{"formula": "Zr6CuAg", "sg": "Pm-3", "xc": "DFT-PBEsol", "unit cell volume (8 atoms) [Å³]": 159.7}
{"formula": "2H-WSSe", "xc": "DFT (LDA)", "unit cell volume (Z = 2) [Å³]": 109.3}
{"formula": "Hf4GaO8", "sg": "F-43m", "xc": "hybrid DFT (HSE06)", "unit cell volume (52 atoms) [Å³]": 784.6}
{"formula": "ordered Mg0.5Hg0.5PbP2", "sg": "I-4", "xc": "vdW-DF3-opt1", "unit cell volume (16 atoms) [Å³]": 428.2, "volume per atom [Å³]": 26.76}
{"formula": "MoSi2-type AlAu2", "sg": "I4/mmm", "xc": "DFT-PBE", "unit cell volume (6 atoms) [Å³]": 100.9, "volume per atom [Å³]": 16.82}
{"formula": "Mn9Bi8", "sg": "P-6m2", "xc": "DFT (r2SCAN)", "unit cell volume (Z = 1) [Å³]": 403.1}
{"formula": "perovskite SmRhO3", "xc": "MACE-MPA-0 (machine-learned potential)", "unit cell volume (Z = 4) [Å³]": 245.6, "volume per atom [Å³]": 12.28}
{"formula": "MgZr3As", "sg": "Pm-3m", "xc": "SCAN", "unit cell volume [Å³]": 126.0, "number of formula units Z": 1}
{"formula": "HfPb2Si3N8", "sg": "C2", "xc": "PET-MAD-S 1.6 (machine-learned potential)", "unit cell volume [Å³]": 354.0, "number of formula units Z": 2}
{"formula": "CaAgBi", "sg": "P-6m2", "xc": "PET-OMat-S (machine-learned potential)", "unit cell volume (9 atoms) [Å³]": 250.6}
{"formula": "Ag3ZrTe4", "sg": "P-43m", "xc": "DFT (r2SCAN)", "unit cell volume (8 atoms) [Å³]": 267.1}
{"formula": "Pt2Al3", "sg": "P-3m1", "xc": "MEAM (force field)", "unit cell volume [Å³]": 81.16, "number of formula units Z": 1}
{"formula": "Zr4C2NO", "sg": "Imma", "xc": "DFT (r2SCAN)", "unit cell volume [Å³]": 403.0, "number of formula units Z": 4}
{"formula": "ordered Sc0.6In0.4N", "sg": "I4/mmm", "xc": "DFT-PBEsol", "unit cell volume (20 atoms) [Å³]": 235.3}
{"formula": "NbW", "sg": "R-3m", "xc": "SevenNet-l3i5 (machine-learned potential)", "unit cell volume (hexagonal axes) [Å³]": 104.1, "number of formula units Z": 3}
{"formula": "Hf3TiNb2N6", "sg": "C2/m", "xc": "DFT-PBE", "unit cell volume (24 atoms) [Å³]": 265.9, "volume per atom [Å³]": 11.08}
{"formula": "Na2Ba2(O2)3", "sg": "C2/m", "xc": "DFT (r2SCAN)", "unit cell volume [Å³]": 610.4, "number of atoms in the cell": 40}
{"formula": "Pt5PdS12", "sg": "C2/m", "xc": "r2SCAN+D3(BJ)", "unit cell volume (36 atoms) [Å³]": 686.9, "volume per atom [Å³]": 19.08}
{"formula": "perovskite GdScO3", "xc": "HSE06+D3", "unit cell volume (20 atoms) [Å³]": 243.2}
{"formula": "ordered Ba0.5Ca0.5Te", "sg": "P63/mmc", "xc": "PET-MAD-S 1.6+D3(BJ) (machine-learned potential)", "unit cell volume (8 atoms) [Å³]": 295.2}
{"formula": "NiPt2Zn", "sg": "P4/mmm", "xc": "DFT (r2SCAN)", "unit cell volume (4 atoms) [Å³]": 54.52}
{"formula": "Ti4WRu3", "sg": "I4/mmm", "xc": "DFT-PBEsol", "unit cell volume [Å³]": 231.3, "number of formula units Z": 2, "volume per atom [Å³]": 14.46}
{"formula": "Pd4CuAgSn8", "sg": "C2/m", "xc": "DFT-PBEsol", "unit cell volume [Å³]": 589.2, "number of atoms in the cell": 28, "volume per atom [Å³]": 21.04}
{"formula": "V5C2", "sg": "C2/c", "xc": "DFT (r2SCAN)", "unit cell volume (Z = 4) [Å³]": 296.2}
{"formula": "PtSeI", "sg": "P-1", "xc": "rev-vdW-DF2", "unit cell volume (Z = 2) [Å³]": 157.5}
{"formula": "PtNi3Al4", "sg": "R3", "xc": "MACE-MPA-0 (machine-learned potential)", "unit cell volume (hexagonal axes, Z = 3) [Å³]": 312.1}
{"formula": "dwornikite (H2NiSO5)", "xc": "SevenNet-0 (machine-learned potential)", "unit cell volume (36 atoms) [Å³]": 354.0}
{"formula": "Mg", "sg": "I4/mmm", "xc": "DFT (r2SCAN)", "unit cell volume [Å³]": 45.07, "number of atoms in the cell": 2}
{"formula": "VTa2Si6", "sg": "Fmmm", "xc": "SevenNet-l3i5 (machine-learned potential)", "unit cell volume (Z = 4) [Å³]": 508.7}
{"formula": "MgSnPAs", "sg": "I212121", "xc": "PET-OMat-S (machine-learned potential)", "unit cell volume (Z = 4) [Å³]": 432.3, "volume per atom [Å³]": 27.02}
{"formula": "CsGeSbI6", "sg": "P312", "xc": "DFT (r2SCAN)", "unit cell volume (9 atoms) [Å³]": 456.2}
{"formula": "Sr3AgPd2Zn3Ga3", "sg": "Cm", "xc": "DFT (r2SCAN)", "unit cell volume (Z = 2) [Å³]": 555.0}